{"compound": "orthorhombic tantalum tungsten boride TaWB₂", "space_group": "#62", "method": "GGA-PBE", "total spin moment [μB per formula unit]": 0.00}
{"compound": "orthorhombic Au₂SiS₃", "space_group": "#21", "method": "r2SCAN+rVV10", "total spin moment [μB per formula unit]": 0.00}